r2SCAN gives Sc4CoBi in C2/c an ωp of 1.22 eV, a √⟨v_F²⟩ of 1.72 ×10⁵ m/s, an electrical resistivity times electron MFP of 61.5 ×10⁻¹⁶ Ω m², a ħω_p,min of 0.68 eV, a plasma frequency along the direction where it is highest of 1.63 eV and a best-axis ρλ of 35.5 ×10⁻¹⁶ Ω m².

r2SCAN predicts that intermetallic Mg7Cu2Ga2 in #12 has an ωp of 5.20 eV, a √⟨v_F²⟩ of 7.65 ×10⁵ m/s, an electrical resistivity times electron MFP of 14.7 ×10⁻¹⁶ Ω m², a ħω_p,min of 4.76 eV, a plasma frequency along the direction where it is highest of 5.97 eV and a best-axis ρλ of 11.8 ×10⁻¹⁶ Ω m².

r²SCAN+rVV10 gives La6As2P3S in C2/m an ωp of 2.79 eV, a √⟨v_F²⟩ of 6.37 ×10⁵ m/s, an electrical resistivity times electron MFP of 40.9 ×10⁻¹⁶ Ω m², a ħω_p,min of 2.54 eV, a plasma frequency along the direction where it is highest of 2.97 eV and a best-axis ρλ of 36.5 ×10⁻¹⁶ Ω m².

r2SCAN gives SrNiIrSn2 in I-4m2 an ωp of 3.95 eV, a √⟨v_F²⟩ of 4.86 ×10⁵ m/s, an electrical resistivity times electron MFP of 17.0 ×10⁻¹⁶ Ω m², a ħω_p,min of 3.91 eV, a plasma frequency along the direction where it is highest of 4.02 eV and a best-axis ρλ of 16.1 ×10⁻¹⁶ Ω m².

r2SCAN predicts that intermetallic Hf3Co2Rh in #123 has an ωp of 4.36 eV, a √⟨v_F²⟩ of 4.82 ×10⁵ m/s, an electrical resistivity times electron MFP of 13.0 ×10⁻¹⁶ Ω m², a ħω_p,min of 2.97 eV, a plasma frequency along the direction where it is highest of 4.90 eV and a best-axis ρλ of 10.4 ×10⁻¹⁶ Ω m².

r2SCAN predicts that intermetallic Sr3In2Al in #62 has an ωp of 1.65 eV, a √⟨v_F²⟩ of 2.66 ×10⁵ m/s, an electrical resistivity times electron MFP of 56.2 ×10⁻¹⁶ Ω m², a ħω_p,min of 0.93 eV, a plasma frequency along the direction where it is highest of 2.49 eV and a best-axis ρλ of 28.5 ×10⁻¹⁶ Ω m².

r²SCAN+rVV10 gives Y2SnSe (yttrium tin selenide) in #166 an ωp of 2.71 eV, a √⟨v_F²⟩ of 5.64 ×10⁵ m/s, an electrical resistivity times electron MFP of 39.1 ×10⁻¹⁶ Ω m², a ħω_p,min of 2.30 eV, a plasma frequency along the direction where it is highest of 2.90 eV and a best-axis ρλ of 34.4 ×10⁻¹⁶ Ω m².

r2SCAN predicts that intermetallic TiIr2Pd in #123 has an ωp of 5.44 eV, a √⟨v_F²⟩ of 5.77 ×10⁵ m/s, an electrical resistivity times electron MFP of 10.1 ×10⁻¹⁶ Ω m², a ħω_p,min of 4.78 eV, a plasma frequency along the direction where it is highest of 5.74 eV and a best-axis ρλ of 9.13 ×10⁻¹⁶ Ω m².

r2SCAN gives Cr2NiPt6 in Fmmm an ωp of 3.72 eV, a √⟨v_F²⟩ of 3.31 ×10⁵ m/s, an electrical resistivity times electron MFP of 13.6 ×10⁻¹⁶ Ω m², a ħω_p,min of 3.15 eV, a plasma frequency along the direction where it is highest of 4.39 eV and a best-axis ρλ of 10.3 ×10⁻¹⁶ Ω m².

r2SCAN gives Co3CuAl4 in P4/mmm an ωp of 3.94 eV, a √⟨v_F²⟩ of 5.57 ×10⁵ m/s, an electrical resistivity times electron MFP of 18.4 ×10⁻¹⁶ Ω m², a ħω_p,min of 3.84 eV, a plasma frequency along the direction where it is highest of 4.00 eV and a best-axis ρλ of 18.0 ×10⁻¹⁶ Ω m².

r2SCAN gives Mn2RuIr in P4/mmm an ωp of 5.59 eV, a √⟨v_F²⟩ of 4.80 ×10⁵ m/s, an electrical resistivity times electron MFP of 8.32 ×10⁻¹⁶ Ω m², a ħω_p,min of 4.47 eV, a plasma frequency along the direction where it is highest of 6.07 eV and a best-axis ρλ of 7.16 ×10⁻¹⁶ Ω m².

r2SCAN predicts that Y3RuAl3Si2 (yttrium ruthenium aluminum silicide) in #189 has an ωp of 2.07 eV, a √⟨v_F²⟩ of 3.20 ×10⁵ m/s, an electrical resistivity times electron MFP of 39.1 ×10⁻¹⁶ Ω m², a ħω_p,min of 1.81 eV, a plasma frequency along the direction where it is highest of 2.52 eV and a best-axis ρλ of 29.0 ×10⁻¹⁶ Ω m².

r2SCAN predicts that Pr2Co3Ge5 (praseodymium cobalt germanide) in #72 has an ωp of 2.55 eV, a √⟨v_F²⟩ of 2.81 ×10⁵ m/s, an electrical resistivity times electron MFP of 23.7 ×10⁻¹⁶ Ω m², a ħω_p,min of 2.45 eV, a plasma frequency along the direction where it is highest of 2.67 eV and a best-axis ρλ of 22.6 ×10⁻¹⁶ Ω m².

r2SCAN gives CaNi2Zn3 in P6/mmm an ωp of 5.51 eV, a √⟨v_F²⟩ of 6.21 ×10⁵ m/s, an electrical resistivity times electron MFP of 10.8 ×10⁻¹⁶ Ω m², a ħω_p,min of 4.48 eV, a plasma frequency along the direction where it is highest of 7.14 eV and a best-axis ρλ of 7.33 ×10⁻¹⁶ Ω m².

r2SCAN gives Y3Ag3SbS8 in #166 an ωp of 1.64 eV, a √⟨v_F²⟩ of 3.88 ×10⁵ m/s, an electrical resistivity times electron MFP of 71.2 ×10⁻¹⁶ Ω m², a ħω_p,min of 0.14 eV, a plasma frequency along the direction where it is highest of 2.01 eV and a best-axis ρλ of 47.6 ×10⁻¹⁶ Ω m².

r2SCAN gives intermetallic MgPd4Al3 in #123 an ωp of 7.69 eV, a √⟨v_F²⟩ of 10.0 ×10⁵ m/s, an electrical resistivity times electron MFP of 8.55 ×10⁻¹⁶ Ω m², a ħω_p,min of 7.49 eV, a plasma frequency along the direction where it is highest of 7.79 eV and a best-axis ρλ of 8.28 ×10⁻¹⁶ Ω m².

r2SCAN predicts that intermetallic CuSn4 in #139 has an ωp of 8.50 eV, a √⟨v_F²⟩ of 11.8 ×10⁵ m/s, an electrical resistivity times electron MFP of 8.65 ×10⁻¹⁶ Ω m², a ħω_p,min of 8.48 eV, a plasma frequency along the direction where it is highest of 8.54 eV and a best-axis ρλ of 8.49 ×10⁻¹⁶ Ω m².

r2SCAN gives intermetallic La5Rh2Pd2 in #64 an ωp of 2.29 eV, a √⟨v_F²⟩ of 3.21 ×10⁵ m/s, an electrical resistivity times electron MFP of 31.9 ×10⁻¹⁶ Ω m², a ħω_p,min of 1.77 eV, a plasma frequency along the direction where it is highest of 2.65 eV and a best-axis ρλ of 25.2 ×10⁻¹⁶ Ω m².

r2SCAN predicts that HfTa2Sb (hafnium tantalum antimonide) in #63 has an ωp of 3.21 eV, a √⟨v_F²⟩ of 4.03 ×10⁵ m/s, an electrical resistivity times electron MFP of 21.2 ×10⁻¹⁶ Ω m², a ħω_p,min of 1.67 eV, a plasma frequency along the direction where it is highest of 3.78 eV and a best-axis ρλ of 15.0 ×10⁻¹⁶ Ω m².

r2SCAN gives rhombohedral PdAl an ωp of 3.00 eV, a √⟨v_F²⟩ of 5.03 ×10⁵ m/s, an electrical resistivity times electron MFP of 29.8 ×10⁻¹⁶ Ω m², a ħω_p,min of 2.57 eV, a plasma frequency along the direction where it is highest of 3.71 eV and a best-axis ρλ of 19.7 ×10⁻¹⁶ Ω m².

r²SCAN+rVV10 gives intermetallic AuZnBi in #166 an ωp of 7.53 eV, a √⟨v_F²⟩ of 11.2 ×10⁵ m/s, an electrical resistivity times electron MFP of 10.1 ×10⁻¹⁶ Ω m², a ħω_p,min of 6.27 eV, a plasma frequency along the direction where it is highest of 8.09 eV and a best-axis ρλ of 8.94 ×10⁻¹⁶ Ω m².

r2SCAN gives intermetallic Ti3MoPd2 in #65 an ωp of 3.43 eV, a √⟨v_F²⟩ of 2.79 ×10⁵ m/s, an electrical resistivity times electron MFP of 12.6 ×10⁻¹⁶ Ω m², a ħω_p,min of 3.28 eV, a plasma frequency along the direction where it is highest of 3.69 eV and a best-axis ρλ of 11.6 ×10⁻¹⁶ Ω m².

r2SCAN predicts that intermetallic Lu5NiPb3 in #193 has an ωp of 2.61 eV, a √⟨v_F²⟩ of 3.03 ×10⁵ m/s, an electrical resistivity times electron MFP of 24.3 ×10⁻¹⁶ Ω m², a ħω_p,min of 2.11 eV, a plasma frequency along the direction where it is highest of 3.40 eV and a best-axis ρλ of 16.3 ×10⁻¹⁶ Ω m².

r2SCAN gives YCoP (yttrium cobalt phosphide) in #109 an ωp of 3.11 eV, a √⟨v_F²⟩ of 2.94 ×10⁵ m/s, an electrical resistivity times electron MFP of 17.0 ×10⁻¹⁶ Ω m², a ħω_p,min of 2.94 eV, a plasma frequency along the direction where it is highest of 3.20 eV and a best-axis ρλ of 15.3 ×10⁻¹⁶ Ω m².

r2SCAN gives intermetallic Zr2CuGa3 in #8 an ωp of 3.28 eV, a √⟨v_F²⟩ of 4.58 ×10⁵ m/s, an electrical resistivity times electron MFP of 21.5 ×10⁻¹⁶ Ω m², a ħω_p,min of 2.59 eV, a plasma frequency along the direction where it is highest of 3.97 eV and a best-axis ρλ of 14.9 ×10⁻¹⁶ Ω m².

r2SCAN predicts that intermetallic La3Pt2Ga4 in #12 has an ωp of 2.67 eV, a √⟨v_F²⟩ of 4.19 ×10⁵ m/s, an electrical resistivity times electron MFP of 31.3 ×10⁻¹⁶ Ω m², a ħω_p,min of 1.85 eV, a plasma frequency along the direction where it is highest of 3.53 eV and a best-axis ρλ of 19.3 ×10⁻¹⁶ Ω m².

r2SCAN predicts that MoMn5 in F-43m has an ωp of 2.58 eV, a √⟨v_F²⟩ of 2.11 ×10⁵ m/s and an electrical resistivity times electron MFP of 16.5 ×10⁻¹⁶ Ω m².

r2SCAN gives intermetallic YIrGa2 in #63 an ωp of 4.65 eV, a √⟨v_F²⟩ of 5.05 ×10⁵ m/s, an electrical resistivity times electron MFP of 12.4 ×10⁻¹⁶ Ω m², a ħω_p,min of 4.13 eV, a plasma frequency along the direction where it is highest of 5.34 eV and a best-axis ρλ of 9.93 ×10⁻¹⁶ Ω m².

r2SCAN gives intermetallic Mg4AuGa in #166 an ωp of 5.49 eV, a √⟨v_F²⟩ of 8.29 ×10⁵ m/s, an electrical resistivity times electron MFP of 14.4 ×10⁻¹⁶ Ω m², a ħω_p,min of 4.83 eV, a plasma frequency along the direction where it is highest of 5.79 eV and a best-axis ρλ of 13.0 ×10⁻¹⁶ Ω m².

r2SCAN gives Co2SnGe in P21/c an ωp of 3.03 eV, a √⟨v_F²⟩ of 2.85 ×10⁵ m/s, an electrical resistivity times electron MFP of 16.4 ×10⁻¹⁶ Ω m², a ħω_p,min of 2.14 eV, a plasma frequency along the direction where it is highest of 4.00 eV and a best-axis ρλ of 10.1 ×10⁻¹⁶ Ω m².

r2SCAN predicts that YPdAgSi2 (yttrium palladium silver silicide) in #119 has an ωp of 5.40 eV, a √⟨v_F²⟩ of 8.22 ×10⁵ m/s, an electrical resistivity times electron MFP of 14.2 ×10⁻¹⁶ Ω m², a ħω_p,min of 4.86 eV, a plasma frequency along the direction where it is highest of 6.34 eV and a best-axis ρλ of 10.4 ×10⁻¹⁶ Ω m².

r2SCAN predicts that Ti4C3N in #221 has an ωp of 4.81 eV, a √⟨v_F²⟩ of 6.49 ×10⁵ m/s and an electrical resistivity times electron MFP of 13.9 ×10⁻¹⁶ Ω m².